First-principles data

formula, symmetry, functional, result
RhTi2Se4, C2/m, DFT-r2SCAN, ωp 2.69 eV; rms Fermi velocity ⟨v_F²⟩^(1/2) 3.17 ×10⁵ m/s; ρλ 23.3 ×10⁻¹⁶ Ω m²; smallest principal plasma frequency 2.38 eV; maximum Drude plasma frequency 3.08 eV; best-axis ρλ 18.8 ×10⁻¹⁶ Ω m²
La3CdAlS7, P63, DFT-r2SCAN, total magnetic moment per atom 0.00 Bohr magnetons per atom
GaAlTe2, P-6m2, GW (G0W0@r²SCAN), calculated minimum direct band gap 2.09 eV; quasiparticle residue at the top of the valence band 0.78; QP renormalization factor Z_CBM 0.79; calculated Eg (with SOC) 1.45 eV; calculated direct band gap with SOC 2.01 eV
LaAuBi, P63/mmc, r²SCAN+rVV10, DOS at EF with SOC 0.05 per eV per atom